Crystal, Symmetry, Method, Remark, Result, experiment
tetragonal Mg3RhPd2, "P4/mmm, No. 123", r²SCAN, -, energy above the convex hull 9 meV per atom; cohesive energy 3.80 eV atom⁻¹; N(EF) 0.27 per eV per atom; Sommerfeld constant without mass enhancement 3.78 mJ/(mol K²); D_calc 7.03 g/cm3, -
YCu2Si, Cmcm, r²SCAN, -, energy above the convex hull 89 meV per atom; cohesive energy 4.61 eV atom⁻¹; N(EF) 0.46 per eV per atom; Sommerfeld constant without mass enhancement 4.28 mJ/(mol K²); D_calc 6.24 g/cm3, -
Na3YbF7, Cm, r²SCAN, -, energy above the convex hull 27 meV per atom; cohesive energy 4.15 eV atom⁻¹; N(EF) 0.19 per eV per atom; Sommerfeld constant without mass enhancement 5.1 mJ/(mol K²); D_calc 4.09 g/cm3; formation energy with SOC -3.132 eV atom⁻¹, -
hexagonal Er2Co12P7, "P-6, No. 174", r²SCAN, -, energy above the convex hull 1 meV per atom; N(EF) 0.39 per eV per atom; Sommerfeld constant without mass enhancement 19.3 mJ/(mol K²); D_calc 8.52 g/cm3; total magnetization excluding 4f moments 6.63 μB per formula unit, -
orthorhombic FeSbTe, "Pmn2_1, No. 31", r²SCAN, -, energy above the convex hull 80 meV per atom; cohesive energy 3.17 eV atom⁻¹; N(EF) 0.13 per eV per atom; Sommerfeld constant without mass enhancement 0.96 mJ/(mol K²); D_calc 7.91 g/cm3; formation energy with SOC -0.004 eV atom⁻¹, "FeSbTe (arsenopyrite type, P21/c): density 7.97 g/cm³ (298 K, X-ray density)"
tetragonal Sc3CoPd2, "P4/mmm, No. 123", r²SCAN, -, energy above the convex hull 6 meV per atom; cohesive energy 4.89 eV atom⁻¹; N(EF) 0.43 per eV per atom; Sommerfeld constant without mass enhancement 6.12 mJ/(mol K²); D_calc 6.57 g/cm3, -
tetragonal ScZrFeCo, "P4mm, No. 99", r²SCAN, -, energy above the convex hull 104 meV per atom; cohesive energy 4.93 eV atom⁻¹; N(EF) 0.41 per eV per atom; Sommerfeld constant without mass enhancement 3.84 mJ/(mol K²); D_calc 6.53 g/cm3, -
DySnGe, Cmcm, r²SCAN, 4f levels left out, energy above the convex hull 0.0 meV per atom; N(EF) 0.40 per eV per atom; Sommerfeld constant without mass enhancement 2.79 mJ/(mol K²); D_calc 8.30 g/cm3; formation energy with SOC -0.683 eV atom⁻¹, -
BiInS2, P3m1, r2SCAN+rVV10, -, energy above the convex hull 58 meV per atom; cohesive energy 3.36 eV atom⁻¹; N(EF) 0.15 per eV per atom; Sommerfeld constant without mass enhancement 1.40 mJ/(mol K²); D_calc 6.52 g/cm3; formation energy with SOC -0.520 eV atom⁻¹, -
tetragonal Sr8Bi5Sb, "I-4, No. 82", r2SCAN+rVV10, -, energy above the convex hull 23 meV per atom; cohesive energy 3.34 eV atom⁻¹; N(EF) 0.79 per eV per atom; Sommerfeld constant without mass enhancement 26.2 mJ/(mol K²); D_calc 6.06 g/cm3; formation energy with SOC -1.136 eV atom⁻¹, -
trigonal LaScRh2Ga2, "P-3m1, No. 164", r²SCAN, -, energy above the convex hull 33 meV per atom; cohesive energy 5.00 eV atom⁻¹; N(EF) 0.76 per eV per atom; Sommerfeld constant without mass enhancement 10.68 mJ/(mol K²); D_calc 7.43 g/cm3, -
MgPtIn5, P4/mmm, r²SCAN, -, energy above the convex hull 82 meV per atom; cohesive energy 3.01 eV atom⁻¹; N(EF) 0.41 per eV per atom; Sommerfeld constant without mass enhancement 6.72 mJ/(mol K²); D_calc 8.11 g/cm3; formation energy with SOC -0.231 eV atom⁻¹, -
orthorhombic ordered Nb3In0.75Ga0.25, "Pmmm, No. 47", r²SCAN, -, energy above the convex hull 39 meV per atom; cohesive energy 5.55 eV atom⁻¹; N(EF) 1.38 per eV per atom; Sommerfeld constant without mass enhancement 13.04 mJ/(mol K²); D_calc 8.66 g/cm3, -
Y3IrCu3, C2/m, r²SCAN, -, energy above the convex hull 81 meV per atom; cohesive energy 4.84 eV atom⁻¹; N(EF) 0.59 per eV per atom; Sommerfeld constant without mass enhancement 9.73 mJ/(mol K²); D_calc 7.59 g/cm3; formation energy with SOC -0.380 eV atom⁻¹, -
monoclinic PdPt8Cu2, "C2/m, No. 12", r²SCAN, -, energy above the convex hull 28 meV per atom; cohesive energy 5.30 eV atom⁻¹; N(EF) 1.14 per eV per atom; Sommerfeld constant without mass enhancement 29.5 mJ/(mol K²); D_calc 18.52 g/cm3; formation energy with SOC -0.082 eV atom⁻¹, -
orthorhombic Ce2Np2S7, "Imm2, No. 44", r²SCAN, -, energy above the convex hull 42 meV per atom; cohesive energy 5.51 eV atom⁻¹; N(EF) 0.77 per eV per atom; Sommerfeld constant without mass enhancement 19.9 mJ/(mol K²); D_calc 6.57 g/cm3; formation energy with SOC -2.104 eV atom⁻¹, -
orthorhombic FeI2Cl2, "Cmmm, No. 65", r2SCAN+U+rVV10, -, energy above the convex hull 140 meV per atom; N(EF) 0.18 per eV per atom; Sommerfeld constant without mass enhancement 2.05 mJ/(mol K²); D_calc 4.21 g/cm3; formation energy with SOC -0.595 eV atom⁻¹, -
monoclinic VB3, "C2/m, No. 12", r²SCAN, -, energy above the convex hull 35 meV per atom; cohesive energy 6.36 eV atom⁻¹; N(EF) 0.18 per eV per atom; Sommerfeld constant without mass enhancement 1.68 mJ/(mol K²); D_calc 4.49 g/cm3, -
orthorhombic Y4IrGe3, "Pmm2, No. 25", r²SCAN, -, energy above the convex hull 64 meV per atom; cohesive energy 5.35 eV atom⁻¹; N(EF) 0.62 per eV per atom; Sommerfeld constant without mass enhancement 11.76 mJ/(mol K²); D_calc 7.05 g/cm3; formation energy with SOC -0.940 eV atom⁻¹, -
hexagonal La3CoIn, "P6_3/mmc, No. 194", r²SCAN, -, energy above the convex hull 1 meV per atom; cohesive energy 4.12 eV atom⁻¹; N(EF) 0.71 per eV per atom; Sommerfeld constant without mass enhancement 8.35 mJ/(mol K²); D_calc 6.88 g/cm3, -
tetragonal La4Ga, "P-42_1c, No. 114", r²SCAN, -, energy above the convex hull 59 meV per atom; cohesive energy 3.96 eV atom⁻¹; N(EF) 1.07 per eV per atom; Sommerfeld constant without mass enhancement 12.55 mJ/(mol K²); D_calc 6.18 g/cm3, "La4Ga (amorphous): Sommerfeld coefficient 7.3 ×10⁻⁴ k_B/K per atom (metallic glass, specific heat)"
monoclinic LaGa2Al3, "C2/m, No. 12", r²SCAN, -, energy above the convex hull 78 meV per atom; cohesive energy 3.78 eV atom⁻¹; N(EF) 0.37 per eV per atom; Sommerfeld constant without mass enhancement 5.16 mJ/(mol K²); D_calc 4.96 g/cm3, -
orthorhombic Cu8AuZn4, "Pmm2, No. 25", r²SCAN, -, energy above the convex hull 72 meV per atom; cohesive energy 3.14 eV atom⁻¹; N(EF) 0.27 per eV per atom; Sommerfeld constant without mass enhancement 8.3 mJ/(mol K²); D_calc 9.60 g/cm3; formation energy with SOC -0.033 eV atom⁻¹, -
orthorhombic Ba6Ag5Sn, "Immm, No. 71", r²SCAN, -, energy above the convex hull 67 meV per atom; cohesive energy 2.82 eV atom⁻¹; N(EF) 0.78 per eV per atom; Sommerfeld constant without mass enhancement 22.0 mJ/(mol K²); D_calc 5.88 g/cm3; formation energy with SOC -0.330 eV atom⁻¹, -